## WMn4Ru (space group F-43m)
r2SCAN meta-GGA results
shear modulus: 116 GPa
Young's modulus: 287 GPa
Poisson ratio: 0.24
density: 11.1 g/cm³
hydrostatic bulk modulus: 182 GPa
universal anisotropy index: 0.00

## Ti2FeSb (space group P21/m)
r2SCAN meta-GGA results
states at the Fermi level per eV per atom of its element (Ti 3d): 0.72
states at the Fermi level per eV per atom of its element (Fe 3d): 0.40
states at the Fermi level per eV per atom of its element (Sb 5s): 0.007
states at the Fermi level per eV per atom of its element (Sb 5p): 0.074

## LaRhCuSn2 (space group P4/nmm)
r2SCAN meta-GGA results
plasma frequency: 4.10 eV
rms Fermi velocity: 5.50 ×10⁵ m/s
resistivity times mean free path: 17.3 ×10⁻¹⁶ Ω m²
lowest plasma frequency: 3.87 eV
highest plasma frequency: 4.21 eV
resistivity times mean free path along best axis: 16.2 ×10⁻¹⁶ Ω m²

## ScMgGa2 (space group P4/mmm), (110) surface, ending in half a plane of Ga over ScMg
r2SCAN meta-GGA results
tensile surface stress averaged over directions: 0.4 N/m

## Li3MnBr6 (space group P21/c)
r²SCAN+U+rVV10 results
volume: 23.9 Å³ per atom

## LaRh3/4H-SiC(000-1)
r2SCAN meta-GGA results
interface energy: 0.41 J/m²

## Tb2MgGe2 (space group P4/mbm), electrons
HSE06 hybrid DFT results
Seebeck coefficient at 900 K (doping 1e+18 per cm³): 5 μV/K
Seebeck coefficient at 900 K (doping 1e+19 per cm³): 5 μV/K
Seebeck coefficient at 900 K (doping 1e+20 per cm³): 5 μV/K
Seebeck coefficient at 900 K (doping 1e+21 per cm³): 5 μV/K

## D022 VAl3 (space group I4/mmm), +1.2% shear strain between [100] and [001]
WC results
density of states within about 0.2 eV of the Fermi level: 0.249 states/eV per atom
mean Fermi velocity: 1.997 10⁵ m/s

## V5O12 (space group P21/c)
r²SCAN+U results
magnetisation: 0.047 T

## ReGaSi (space group P4/nmm), at 600 K
r2SCAN meta-GGA results
lattice thermal conductivity (a): 8.0 W/(m K)
lattice thermal conductivity (b): 8.0 W/(m K)
lattice thermal conductivity (c): 5.2 W/(m K)

## amorphous Ti80Zr20 oxide
r²SCAN+rVV10 results
remark: a learned potential made the glass
mean Born charge (O): -2.63 e
mean Born charge (Ti): 5.18 e
mean Born charge (Zr): 5.61 e

## ZrNiPdZn (space group F-43m)
r2SCAN meta-GGA results
remark: metallic, and in good metals electrons carry most of the heat
bulk over shear modulus: 5.38
longitudinal sound speed: 4.71 km/s
transverse sound speed: 1.82 km/s
mean sound speed: 2.06 km/s
Debye temperature: 248 K
minimum lattice thermal conductivity: 0.76 W/(m K)